At the DFT (r2SCAN) level, CaRhGa [P4/nmm] shows an interband ε_2 at 0.5 eV of 16, an interband ε_2 at 0.75 eV of 31, an interband ε_2 at 1 eV of 59, an interband ε_2 at 1.25 eV of 32, an interband ε_2 at 1.5 eV of 23 and an interband ε_2 at 2 eV of 16.
According to DFT (r2SCAN), Sc4AsPSe2 [#10] has an interband ε_2 at 3 eV of 7.9 and an interband ε_2 at 5 eV of 9.9.
According to DFT (r2SCAN), Cu2Zn3 [#74] has an interband ε_2 at 0.5 eV of 97, an interband ε_2 at 0.75 eV of 51, an interband ε_2 at 1 eV of 36, an interband ε_2 at 1.25 eV of 29, an interband ε_2 at 1.5 eV of 28 and an interband ε_2 at 2 eV of 11.
According to DFT (r2SCAN), Sc3GaN [Pm-3m] has an interband ε_2 at 3 eV of 13 and an interband ε_2 at 5 eV of 10.
According to DFT (r2SCAN), Ba2Au3Sn [#44] has an interband ε_2 at 0.5 eV of 44, an interband ε_2 at 0.75 eV of 29, an interband ε_2 at 1 eV of 27, an interband ε_2 at 1.25 eV of 17, an interband ε_2 at 1.5 eV of 15 and an interband ε_2 at 2 eV of 12.
At the DFT (r2SCAN) level, Mg2AgGa5 [#139] shows an interband ε_2 at 0.5 eV of 118, an interband ε_2 at 0.75 eV of 83, an interband ε_2 at 1 eV of 70, an interband ε_2 at 1.25 eV of 49, an interband ε_2 at 1.5 eV of 36 and an interband ε_2 at 2 eV of 19.
According to DFT (r2SCAN), LuPtIn [#189] has an interband ε_2 at 3 eV of 12 and an interband ε_2 at 5 eV of 8.2.
At the DFT (r2SCAN) level, LaMgPd4Sn2 [#166] shows an interband ε_2 at 3 eV of 7.6 and an interband ε_2 at 5 eV of 6.8.